Computed values

compound	symmetry	system	theory	result
monoclinic Li2CrP2O7	P21, #4	-	r2SCAN+U	net moment 0.3 μB/atom
weberite-type Na2Te2O7	-	free carriers (electrons)	r2SCAN + spin-orbit coupling	Seebeck coefficient at 900 K (doping 1e+18 per cm³) -536 μV/K; Seebeck coefficient at 900 K (doping 1e+19 per cm³) -340 μV/K; Seebeck coefficient at 900 K (doping 1e+20 per cm³) -158 μV/K
Li2RhIn	F-43m	-	r2SCAN	interband ε2 (0.5 eV) 48; interband ε2 (0.75 eV) 37; interband ε2 (1 eV) 24; interband ε2 (1.25 eV) 16; interband ε2 (1.5 eV) 17; interband ε2 (2 eV) 11
Y5Ga2Sn	Fmmm	neutral Y vacancy (3-fold site), 32-atom cell	r2SCAN	mean outward shift of the defect site's first shell of neighbours 0.043 Å; largest shift of a host atom 0.382 Å
orthorhombic ZrIrP (zirconium iridium phosphide)	Pnma, #62	-	r2SCAN	bulk modulus 232 GPa
Zr2Fe7	C2/m	-	r2SCAN	volume 14 Å³/atom
tetragonal Mn2CoInC (manganese cobalt indium carbide)	P4/mmm, #123	-	r2SCAN	magnetisation 1.41 T; spin polarisation at Fermi level -28 %
hexagonal Na3Sr3SbAs2	P-62m, #189	-	r2SCAN+rVV10	energy above hull 10 meV/atom; cohesive energy 3.06 eV/atom; density 3.96 g/cm³; formation energy with spin-orbit coupling -1.049 eV/atom